DFT results

At the r2SCAN, an upper bound level, rhombohedral silver metavanadate (AgVO₃) in R3c, no. 161 shows a stabilisation energy of the polar phase relative to the non-polar reference of 96.2 meV per atom.